formula & space group & case & method & result \\
\hline
cubic EuPt4In & F-43m, no. 216 & (100) slab, terminated by half a layer of Eu over 2 Pt & DFT (r2SCAN) & displacement of surface europium atoms away from the middle of the slab -0.17 Å \\
tetragonal YNi2B2C & I4/mmm, no. 139 & (112) slab, terminated by B over YNi2C & DFT (r2SCAN) & displacement of surface boron atoms away from the middle of the slab -0.19 Å \\
orthorhombic Ba3Sb2O & Pbam, no. 55 & (110) slab, terminated by Ba over O & r²SCAN+rVV10 & displacement of surface barium atoms away from the middle of the slab 0.11 Å \\
trigonal Zr5Te6 & P-3m1, no. 164 & (10-10) slab, terminated by Te over 2 Te, 2 Zr and Zr & r²SCAN+rVV10 & displacement of surface tellurium atoms away from the middle of the slab 0.06 Å \\
orthorhombic BaSrMgSbP & Cmc21, no. 36 & (130) slab, terminated by Sr over Mg & r²SCAN+rVV10 & displacement of surface strontium atoms away from the middle of the slab -0.07 Å \\
trigonal BaTiV2O8 & P-3m1, no. 164 & (10-12) slab, terminated by O over O & DFT (r2SCAN) & displacement of surface oxygen atoms away from the middle of the slab -0.42 Å \\
baddeleyite-type NbON & P21/c & (001) surface, ending in N over O & DFT (r2SCAN) & displacement of surface nitrogen atoms away from the middle of the slab -0.06 Å \\
δ-Mn2GeO4 & - & (101) slab, terminated by O over O & r²SCAN+U & displacement of surface oxygen atoms away from the middle of the slab -0.26 Å \\